Simulation summary

According to r2SCAN, Fe2Rh5Ir5 (P-1) has an energy above the convex hull of 29 meV atom⁻¹, a cohesive energy of 6.08 eV atom⁻¹, a D(E_F) of 0.95 per eV per atom, a band value of the electronic specific heat coefficient of 26.9 mJ/(mol K²), a density ρ of 16 g cm⁻³ and a formation energy E_f calculated with spin–orbit coupling (SOC) of -0.078 eV atom⁻¹.
At the r2SCAN+rVV10 level, Ba3Au2P4 (C2/m, No. 12) shows an energy above the convex hull of 88 meV atom⁻¹, a cohesive energy of 4.11 eV atom⁻¹, a D(E_F) of 0.36 per eV per atom, a band value of the electronic specific heat coefficient of 7.74 mJ/(mol K²), a density ρ of 6.96 g cm⁻³ and a formation energy E_f calculated with spin–orbit coupling (SOC) of -0.949 eV atom⁻¹.
According to PBEsol+DMFT, Al3NiPt4 (I4/mmm, No. 139) has a Sommerfeld parameter γ of 13.728 mJ/(mol K²).
At the PBEsol+DMFT level, CoNiP (P4/nmm) shows a Sommerfeld parameter γ of 2.457 mJ/(mol K²).
At the r2SCAN level, SrPdGa (P21/c) shows an energy above the convex hull of 0.0 meV atom⁻¹, a cohesive energy of 3.63 eV atom⁻¹, a D(E_F) of 0.36 per eV per atom, a band value of the electronic specific heat coefficient of 2.52 mJ/(mol K²) and a density ρ of 6.15 g cm⁻³.
According to PBEsol+DMFT, the (110) surface of MoRh3Zn2 (P4/mmm) (4.0 Å film) has a Sommerfeld parameter γ of 15.006 mJ/(mol K²).
At the r2SCAN+rVV10 level, LaMgSb3 (Pbcm, No. 57) shows an energy above the convex hull of 63 meV atom⁻¹, a cohesive energy of 3.62 eV atom⁻¹, a D(E_F) of 0.32 per eV per atom, a band value of the electronic specific heat coefficient of 3.75 mJ/(mol K²), a density ρ of 6.31 g cm⁻³ and a formation energy E_f calculated with spin–orbit coupling (SOC) of -0.736 eV atom⁻¹.
At the r2SCAN level, YCoGa3Ge (I4mm) shows an energy above the convex hull of 15 meV atom⁻¹, a cohesive energy of 4.02 eV atom⁻¹, a D(E_F) of 0.25 per eV per atom, a band value of the electronic specific heat coefficient of 3.54 mJ/(mol K²) and a density ρ of 6.90 g cm⁻³.
At the PBEsol+DMFT level, infinite-layer SrCuO2 (P4/mmm) (+1.6% biaxial strain in the (001) plane) shows a Sommerfeld parameter γ of 2.692 mJ/(mol K²).
According to r2SCAN, Sc4InS2 (Cmcm, No. 63) has an energy above the convex hull of 6 meV atom⁻¹, a cohesive energy of 4.91 eV atom⁻¹, a D(E_F) of 0.65 per eV per atom, a band value of the electronic specific heat coefficient of 10.78 mJ/(mol K²) and a density ρ of 4.13 g cm⁻³.
At the PBEsol+DMFT level, WFe2Ni (P4/mmm) shows a Sommerfeld parameter γ of 22.256 mJ/(mol K²).
According to r2SCAN, B4TeO8 (C2/c, No. 15) has a phonon entropy at 50 K of 6 J/(mol K), a phonon entropy at 100 K of 25 J/(mol K), a phonon entropy at 200 K of 75 J/(mol K), a phonon entropy at 298 K of 131 J/(mol K), a phonon entropy at 600 K of 283 J/(mol K) and a phonon entropy at 1000 K of 426 J/(mol K).